| Crystal | Space group | Theory | Refractive index at 589 nm (across c) | Refractive index at 589 nm (along c) |
|---|---|---|---|---|
| K₂NaH₃ | P3̄m1, trigonal | r2SCAN shifted to the HSE06 gap | 1.66 | 1.65 |